chalcopyrite CdSnP2 [I-42d]; MS1; unit cell volume (Z = 4) 412.8 Å³
monoclinic Cu2GeS3 [Cc]; r²SCAN; cell volume V (24 atoms) 438.3 Å³
sulvanite Cu₃VS₄; r²SCAN; volume of the unit cell 155.4 Å³; number of atoms in the cell 8
PtTaCl₆ [#12]; r2SCAN+rVV10; volume of the conventional unit cell 389.7 Å³; number of formula units Z 2
GeSiCSn [#25]; GGA-PBEsol; cell volume V (Z = 1) 71.62 Å³
TiAgZnAl [#47]; MS2; volume of the conventional unit cell (Z = 1) 62.35 Å³; volume per atom 15.59 Å³
Li₃Nb₂V₅Pd₄ [#51]; r²SCAN; volume of the conventional unit cell (Z = 2) 398.2 Å³
LaFe2Si2 [I4/mmm]; r²SCAN; volume of the conventional unit cell (10 atoms) 171.5 Å³
NaCl-type GaTe; r²SCAN; unit-cell volume 201.5 Å³; number of atoms in the cell 8
ZrTi₃Cr₂Mn₃Fe₃ [#156]; r²SCAN; volume of the unit cell 166.9 Å³; number of formula units Z 1
ZnYSn₂ [#123]; GGA-PBEsol; conventional cell volume (Z = 1) 89.80 Å³; volume per atom 22.45 Å³
AgZnCdAlS₄ [#82]; GGA-PBEsol; unit cell volume 339.9 Å³; number of formula units Z 2
alpha-Ti; LDA; unit cell volume 32.36 Å³; number of atoms in the cell 2
LiAuBr4 [P21/c]; r2SCAN+rVV10; unit cell volume 316.7 Å³; number of atoms in the cell 12; volume per atom 26.39 Å³
PtSnO₄ [#113]; r²SCAN; volume of the unit cell 137.9 Å³; number of atoms in the cell 12; volume per atom 11.49 Å³
NaHg3 [P63/mmc]; r²SCAN; volume of the unit cell 195.0 Å³; number of formula units Z 2
HfZr₂MoN₄ [#25]; GGA-PBEsol; unit cell volume (Z = 1) 89.65 Å³
AgScB₄S₈ [#5]; r²SCAN; unit cell volume (Z = 2) 470.1 Å³
SbRhF₆ [#148]; SevenNet-l3i5 (machine-learned potential); unit cell volume (hexagonal axes, 24 atoms) 377.5 Å³; volume per atom 15.73 Å³
CoSbTe [P21/c]; MACE-MPA-0 (machine-learned potential); volume of the unit cell 254.1 Å³; number of atoms in the cell 12
Mg₃HgZn₃S₇ [#160]; PET-OMat-S (machine-learned potential); unit cell volume (hexagonal axes, Z = 3) 938.7 Å³
ZnCu₃O₄ [#221]; vdW-DF3-opt1; cell volume V (8 atoms) 74.63 Å³
Ba₂Cd(BO₃)₂ [#12]; HSE; cell volume V 302.3 Å³; number of atoms in the cell 22; volume per atom 13.74 Å³
NbW [#129]; MS0; volume of the unit cell 66.23 Å³; number of formula units Z 2; volume per atom 16.56 Å³
Ca₃Ag₂Ga [#123]; rMS-RPBEl; cell volume (6 atoms) 157.5 Å³; volume per atom 26.24 Å³
K₂HOBr [#11]; GGA-PBEsol; cell volume V (10 atoms) 223.8 Å³; volume per atom 22.38 Å³
ordered K₀.₂Na₀.₈Cl [#71]; PET-OMat-S (machine-learned potential); cell volume (20 atoms) 501.9 Å³
LiGe₂N₃ [#36]; r²SCAN; conventional cell volume 265.4 Å³; number of atoms in the cell 24; volume per atom 11.06 Å³
CdZn3O4 [P3m1]; r²SCAN; unit cell volume (8 atoms) 102.5 Å³
SrYLuF₈ [#15]; PET-MAD-S 1.6 (machine-learned potential); unit cell volume 568.9 Å³; number of atoms in the cell 44
Ru₃Sn₄As₃ [#229]; r²SCAN; cell volume V 759.2 Å³; number of atoms in the cell 40
YZr₂Te₃ [#187]; r2SCAN+rVV10; unit cell volume (78 atoms) 1999 Å³